Computed values

r²SCAN+rVV10 run on Cu1 Sb3 Zr2 [P2_1/m] finished: cell volume V = 267.2 Å³, number of formula units Z = 2